* BaCu2SiTe4 (P3_121, No. 152): r²SCAN cell volume (24 atoms) 723.8 Å³
* Lu2RuRh (Fm-3m, No. 225): r²SCAN cell volume (16 atoms) 292.6 Å³
* AuThN (P4/nmm, No. 129): r²SCAN cell volume 124.5 Å³, number of formula units Z 2
* ScTi2InC (P4/mmm): HSE06 cell volume 80.26 Å³, number of atoms in the cell 5
* BaBeTe2 (P3m1, No. 156): PBEsol cell volume (Z = 1) 140.4 Å³
* PdNi7Ge7Si (Pm, No. 6): SevenNet-l3i5 (machine-learned potential) cell volume (Z = 1) 220.9 Å³
* h-LuMnO3 (P6_3cm, No. 185): RPBE cell volume (30 atoms) 375.0 Å³
* IrInBi (F-43m, No. 216): PBE cell volume (12 atoms) 283.6 Å³, volume per atom 23.63 Å³
* SiSbH (P3m1, No. 156): rev-vdW-DF2 cell volume (Z = 1) 70.25 Å³, volume per atom 23.42 Å³
* Zr3Nb2WN6 (P3m1, No. 156): MACE-MPA-0 (machine-learned potential) cell volume 136.8 Å³, number of atoms in the cell 12, volume per atom 11.40 Å³
* Nb4AlC3 MAX phase: r2SCAN+rVV10 cell volume (16 atoms) 206.6 Å³
* Cd2Ag3 (Immm, No. 71): HSE06 cell volume (10 atoms) 188.6 Å³
* CeRh3 (Pm-3m, No. 221): r2SCAN+rVV10 cell volume 64.72 Å³, number of formula units Z 1, volume per atom 16.18 Å³
* VIr (Pmma, No. 51): HSE06 cell volume 54.12 Å³, number of formula units Z 2
* HgZnSSe (P3m1): r2SCAN+rVV10 cell volume (4 atoms) 95.70 Å³, volume per atom 23.93 Å³
* Sr2LaScO5 (C2, No. 5): r²SCAN cell volume 557.3 Å³, number of formula units Z 4
* Cs2MoOBr5 (I4mm, No. 107): r²SCAN cell volume (Z = 2) 625.0 Å³, volume per atom 34.72 Å³
* LuYTa2O8 (P2, No. 3): PBEsol cell volume (12 atoms) 142.0 Å³, volume per atom 11.83 Å³
* Ni2Co3Cu3Al8 (Amm2): PBEsol cell volume 383.0 Å³, number of atoms in the cell 32
* Ba3Pb5 (Cmcm, No. 63): PET-OMat-S (machine-learned potential) cell volume (32 atoms) 1220 Å³
* Heusler Au2ZrIn: r²SCAN cell volume 310.2 Å³, number of atoms in the cell 16, volume per atom 19.39 Å³
* Li3CoH6 (P2_1/c, No. 14): PBE cell volume (Z = 2) 143.2 Å³
* In2Zr2Se3S3 (Pm, No. 6): MACE-MPA-0 (machine-learned potential) cell volume 243.6 Å³, number of formula units Z 1
* Na4CeIn3S8 (R-3m, No. 166): r²SCAN cell volume (hexagonal axes) 1055 Å³, number of atoms in the cell 48